First-principles data

compound, symmetry, theory, r2SCAN band gap before spin-orbit correction [eV]
(C6H4O2)(C6I2F4), P-1, r²SCAN, 1.08
tetragonal B2CS, "I-42d, #122", r²SCAN, 1.62
Au2(SeO3)2(SeO4), Cmc21, r²SCAN, 1.40